DFT results

At the r²SCAN level, potassium gadolinium vanadium oxide (K3GdV2O8) [P2_1/m, #11] shows a hole effective mass along b of 9.0 m_e, a hole effective mass at 14° from the c axis of 9.7 m_e and an effective hole mass along a direction tilted 14° from the normal to the b–c plane of 12 m_e.
At the r²SCAN+rVV10 level, C10H11NO2S [P-1, #2] shows an energy above the hull (EAH) of 202 meV atom⁻¹, an E_coh per atom of 4.83 eV per atom and a density of 1.48 g/cc.